Computed values

Task: estimate the LAK result for NbTe4 (P4/mcc).
Answer: unit cell volume (10 atoms) 321.7 Å³ and volume per atom 32.17 Å³